DFT results

When the Ca-Pd-Al compound CaPdAl₁₁ (C2/m, No. 12) is calculated with r²SCAN, the interband ε2 (0.5 eV) is 177, the interband ε2 (0.75 eV) is 105, the interband ε2 (1 eV) is 72, the interband ε2 (1.25 eV) is 57, the interband ε2 (1.5 eV) is 44 and the interband ε2 (2 eV) is 29.